Calculations on Mn3Co2Ge5 in #19 with DFT (r2SCAN) yield an enthalpy of formation of -0.02 eV atom⁻¹. Calculations on the (110) surface of Fr2NaFeCl6 in Fm-3m (7.3 Å film) with optPBE-vdW yield a maximum local spin moment of 3.832 μB. With DFT (r2SCAN), we obtain for LaPd2PtGe in #107 a DOS at the Fermi level (SOC included) of 0.50 per eV per atom. Calculations on SrFe2(PO4)2 in P21/c with r²SCAN+U yield an energy above hull (E_hull) of 0.0 meV per atom and a density of 4.03 g/cc.